Computed values

When 155Gd Mössbauer spectroscopy of Gd4Hf3O12 [P-1, No. 2] is calculated with DFT (r2SCAN), the average isomer shift relative to the SmPd3 source is 0.51 mm/s.